r2SCAN run on Ag2 Se3 Si1 (space group P2_1/c) finished: electron DOS mass mde = 0.18 mₑ, 300 K effective density of conduction-band states NC = 1.9e+18 per cm³, energy offset of the second conduction band from the first = 1.25 eV, mh = 1.3 mₑ, hole density-of-states effective mass = 2.3 mₑ, Nv at 300 K = 8.7e+19 per cm³
r²SCAN+U+rVV10 run on Ag1 Br8 Cs3 Mn2 (space group P-3m1) finished: electron DOS mass mde = 0.49 mₑ, 300 K effective density of conduction-band states NC = 8.7e+18 per cm³, spacing of the two lowest conduction bands in the spin channel of the CBM = 0.60 eV, mh = 2.0 mₑ, hole density-of-states effective mass = 3.6 mₑ, Nv at 300 K = 1.7e+20 per cm³
r²SCAN+U run on Ga1 In2 Mn1 O6 (space group P1) finished: electron DOS mass mde = 17 mₑ, 300 K effective density of conduction-band states NC = 1.7e+21 per cm³, spacing of the two lowest conduction bands in the spin channel of the CBM = 0.48 eV, mh = 3.8 mₑ, hole density-of-states effective mass = 4.3 mₑ, Nv at 300 K = 2.3e+20 per cm³
r2SCAN run on Mo2 O12 P2 Sr1 (space group P2_1/c) finished: electron DOS mass mde = 11 mₑ, 300 K effective density of conduction-band states NC = 8.6e+20 per cm³, energy offset of the second conduction band from the first = 0.00 eV, mh = 14 mₑ, hole density-of-states effective mass = 8.6 mₑ, Nv at 300 K = 6.4e+20 per cm³
r²SCAN+rVV10 run on Cl4 Cu1 K1 Rb1 (space group P2_1/m) finished: electron DOS mass mde = 12 mₑ, 300 K effective density of conduction-band states NC = 1.1e+21 per cm³, spacing of the two lowest conduction bands in the spin channel of the CBM = 0.00 eV, mh = 47 mₑ, hole density-of-states effective mass = 16 mₑ, Nv at 300 K = 1.6e+21 per cm³
r2SCAN run on Bi2 Cu1 S5 Sb1 (space group Cmc2_1) finished: electron DOS mass mde = 0.69 mₑ, 300 K effective density of conduction-band states NC = 1.4e+19 per cm³, energy offset of the second conduction band from the first = 0.25 eV, mh = 1.4 mₑ, hole density-of-states effective mass = 2.3 mₑ, Nv at 300 K = 8.9e+19 per cm³
r2SCAN run on SrBi7Ti6O24 (space group P1) finished: electron DOS mass mde = 1.6 mₑ, 300 K effective density of conduction-band states NC = 5.3e+19 per cm³, spacing of the two lowest conduction bands in the spin channel of the CBM = 2.44 eV, energy of the opposite-spin conduction band minimum above the CBM = 2.45 eV, mh = 3.1 mₑ, hole density-of-states effective mass = 1.8 mₑ
r²SCAN+rVV10 run on I8 Na6 Sr1 (space group Fm-3m) finished: electron DOS mass mde = 0.29 mₑ, 300 K effective density of conduction-band states NC = 3.9e+18 per cm³, energy offset of the second conduction band from the first = 0.54 eV, mh = 1.8 mₑ, hole density-of-states effective mass = 4.4 mₑ, Nv at 300 K = 2.3e+20 per cm³
r²SCAN+U run on Co2FePaO6 (space group R3) finished: electron DOS mass mde = 16 mₑ, 300 K effective density of conduction-band states NC = 1.6e+21 per cm³, spacing of the two lowest conduction bands in the spin channel of the CBM = 0.02 eV, energy of the opposite-spin conduction band minimum above the CBM = 0.59 eV, mh = 8.1 mₑ, hole density-of-states effective mass = 10 mₑ
r2SCAN run on Br1 Co2 Na5 S4 (space group I4mm) finished: electron DOS mass mde = 10 mₑ, 300 K effective density of conduction-band states NC = 8.5e+20 per cm³, spacing of the two lowest conduction bands in the spin channel of the CBM = 0.02 eV, mh = 2.6 mₑ, hole density-of-states effective mass = 11 mₑ, Nv at 300 K = 8.9e+20 per cm³
r²SCAN+rVV10 run on S1 Se1 Si1 (space group Cmmm) finished: electron DOS mass mde = 0.71 mₑ, 300 K effective density of conduction-band states NC = 1.5e+19 per cm³, energy offset of the second conduction band from the first = 0.57 eV, mh = 1.3 mₑ, hole density-of-states effective mass = 5.7 mₑ, Nv at 300 K = 3.4e+20 per cm³
r2SCAN run on CrVO4-type indium phosphate (space group Cmcm) finished: electron DOS mass mde = 0.38 mₑ, 300 K effective density of conduction-band states NC = 6e+18 per cm³, energy offset of the second conduction band from the first = 3.45 eV, mh = 1.7 mₑ, hole density-of-states effective mass = 1.7 mₑ, Nv at 300 K = 5.4e+19 per cm³
r2SCAN run on Ba2Ca(PO4)2 (space group C2/m) finished: electron DOS mass mde = 0.70 mₑ, 300 K effective density of conduction-band states NC = 1.5e+19 per cm³, energy offset of the second conduction band from the first = 1.96 eV, mh = 6.0 mₑ, hole density-of-states effective mass = 7.5 mₑ, Nv at 300 K = 5.2e+20 per cm³
r²SCAN+rVV10 run on K2 Na1 S4 V1 (space group Pmn2_1) finished: electron DOS mass mde = 1.9 mₑ, 300 K effective density of conduction-band states NC = 6.6e+19 per cm³, energy offset of the second conduction band from the first = 0.16 eV, mh = 2.1 mₑ, hole density-of-states effective mass = 3.0 mₑ, Nv at 300 K = 1.3e+20 per cm³
r²SCAN+rVV10 run on Mo2 Ru1 Te4 (space group P1) finished: electron DOS mass mde = 2.9 mₑ, 300 K effective density of conduction-band states NC = 1.2e+20 per cm³, energy offset of the second conduction band from the first = 0.20 eV, mh = 0.90 mₑ, hole density-of-states effective mass = 1.4 mₑ, Nv at 300 K = 4.4e+19 per cm³